Calculated properties

Task: estimate the r2SCAN+rVV10 result for the (10-2) surface of NbTe3 (P21/m).
Answer: surface energy 0.21 J/m2

Task: estimate the r2SCAN result for Nb2RhSi2 (P4/mbm).
Answer: interband ε2 (3 eV) 17 and interband ε2 (5 eV) 9.4

Q: What does r2SCAN+SOC give for holes in AgS2Y (P3m1)?
A: The Seebeck coefficient at 900 K (doping 1e+18 per cm³) is 770 μV/K, the Seebeck coefficient at 900 K (doping 1e+19 per cm³) is 572 μV/K, the Seebeck coefficient at 900 K (doping 1e+20 per cm³) is 374 μV/K and the Seebeck coefficient at 900 K (doping 1e+21 per cm³) is 184 μV/K.

Q: What does r2SCAN give for Zr2AgCd (P4/mmm) (on the lattice of Zr2AgZn)?
A: The theoretical band gap is 0.00 eV.